Computed values

VAu8 in I4/mmm by MACE-MPA-0 (machine-learned potential) (remark: not the ground state) → volume of the conventional unit cell 319.7 Å³, number of formula units Z 2